Computed values

DFT-HSE06 predicts that monoclinic Ca3BaGe4O12 (space group Pm) (biaxially strained by -3.6% in the (100) plane) has a calculated energy band gap of 3.46 eV.

DFT-HSE06 gives tetragonal Cu2Co2Hf3Sb4 (space group P-4m2) a calculated energy band gap of 0.41 eV.

DFT (LDA) predicts that tetragonal Sc2Ca3O6 (space group I4/mmm) has a m_e* of 1.44 mₑ.

DFT-r2SCAN gives hexagonal Fe(IO3)3 (ferric iodate) (space group P63) a critical temperature for antiferromagnetic order of 27 K, a mean-field critical temperature of 39 K, a paramagnetic Curie–Weiss temperature of -48 K, a width of the magnon spectrum of 4.5 meV, a spin-wave velocity along the fastest direction of 2.6 km/s and a velocity of the slowest spin waves of 1.4 km/s.

HSE06+SOC predicts that electron carriers in triclinic Au2PdF6 (space group P-1) has a S (900 K, doping 1e+18 cm⁻³) of -756 μV K⁻¹, a S (900 K, doping 1e+19 cm⁻³) of -558 μV K⁻¹, a S (900 K, doping 1e+20 cm⁻³) of -360 μV K⁻¹ and a S (900 K, doping 1e+21 cm⁻³) of -165 μV K⁻¹.

DFT-r2SCAN predicts that Ru2ZrGe (space group Fm-3m) has a mean Bader effective charge Q_B of Ru of -0.79 e, a mean Bader effective charge Q_B of Zr of 1.59 e and a mean Bader effective charge Q_B of Ge of -0.02 e.

DFT-r2SCAN predicts that tetragonal AlMn4Ta3 (space group P4/mmm) has a total spin mag. moment incl. SO coupling of 5.58 μB per formula unit.

DFT-r2SCAN gives rhombohedral ordered W0.875Mo0.125 (space group R-3m) (remark: without LO-TO splitting) a highest phonon wavenumber at q = 0 (without LO–TO splitting) of 254 cm⁻¹.

r²SCAN+rVV10 gives Ca6Bi2AsP (space group P21/c) a splitting of the top two valence bands of 0.01 eV.

r²SCAN with HSE06 band edges predicts that a Mg_{Al} center in kyanite-type Al2GeO5 (Wyckoff 2i, x = 0.45, y = 0.71, z = 0.7, growth conditions giving the defect its lowest formation energy) (remark: further charges may be stable) has a formation energy (charge 0, Fermi level at VBM) of 1.94 eV and a formation energy (charge -1, Fermi level at VBM) of 3.25 eV.

BLYP gives Cd3SbBr3 (space group Pm) a V/N of 42.0 Å³/atom.

DFT-r2SCAN gives the (001) surface of MnAlSi (space group P4/nmm) (11.4 Å film) a net magnetic moment μ of 0.69 μ_B/atom.

DFT-HSE06 gives the Nb 3d5/2 photoelectron line of rhombohedral NbTa3Li4O12 (space group R3) an E_B referred to the valence-band maximum (VBM) of 202.88 eV.

DFT-r2SCAN predicts that triclinic Sn2GeF6 (space group P-1) has a shear modulus G of 8.6 GPa, a Young's modulus of elasticity of 21.7 GPa, a Poisson ratio of 0.26, a volumetric mass density of 4.41 g/cm³, an inverse volume compressibility of 13.5 GPa and an elastic anisotropy index Aᵁ of 3.6.

DFT-r2SCAN predicts that Eu3Ge5 (space group Cmcm) has a bulk resistivity times mean free path along the axis where the product is largest of 48.4 ×10⁻¹⁶ Ω m² and a current spin polarisation P of -12 %.

r²SCAN+U gives orthorhombic MoNbO4 (space group Cmmm) a largest site-resolved magnetic moment of 1.70 μB, a net magnetization of 0.00 T and a min(E_non-FM) − E_FM of -69 meV per magnetic atom.

PBEsol+U gives orthorhombic Ni3O4 (space group Cmmm) (remark: without LO-TO splitting) a highest phonon wavenumber at q = 0 (without LO–TO splitting) of 632 cm⁻¹.

DFT-r2SCAN predicts that CaPd3Te (space group P21/m) has a D(E_F) with spin-orbit interaction of 0.43 per eV per atom.

r²SCAN+U gives tetragonal FeYCaO4 (space group P4/nmm) a net magnetic moment μ of 0.00 μ_B/atom.

DFT-r2SCAN gives orthorhombic Au3Pd13 (space group Amm2) a volumetric mass density of 13.26 g/cm³, an E_compound − E_competing phases of 11 meV per atom, a cohesive energy of 3.99 eV atom⁻¹ and a Fermi-level density of states of 1.27 per eV per atom.

DFT-r2SCAN predicts that rhombohedral GaAgPt2Sc4 (space group R-3m) has an elastic stiffness constant C11 of 182 GPa, an elastic stiffness constant C12 of 92.1 GPa, an elastic stiffness constant C13 of 82.5 GPa, an elastic stiffness constant C33 of 188 GPa, an elastic stiffness constant C44 of 39.8 GPa and an elastic stiffness constant C14 of -12.1 GPa.

DFT-r2SCAN predicts that trigonal BaZnBe2B2O6F2 (space group P-3) has an rms vibrational amplitude of barium in the c direction at 298 K of 0.099 Å, a u_rms,⊥c(Ba, 298 K) of 0.075 Å, an rms vibrational amplitude of zinc in the c direction at 298 K of 0.081 Å, a u_rms,⊥c(Zn, 298 K) of 0.073 Å, an rms vibrational amplitude of beryllium in the c direction at 298 K of 0.090 Å and a u_rms,⊥c(Be, 298 K) of 0.069 Å.

DFT-PBEsol gives cubic Co4RhTi (space group F-43m) a DOS near E_F (about ±0.4 eV) of 1.265 states/eV per atom, a spin polarization near E_F of -56.32 % and a largest atomic spin magnetic moment of 1.548 μB.

DFT-r2SCAN predicts that Cr3Ni12Zn (space group P4/mmm) has an electric field gradient V_zz at Zn of 0.33 ×10²¹ V/m², an EFG asymmetry parameter η at the Zn site of 0.00, an absolute value of the nuclear quadrupole coupling constant of zinc of 0.970 MHz and a highest Zn NQR frequency of 0.291 MHz.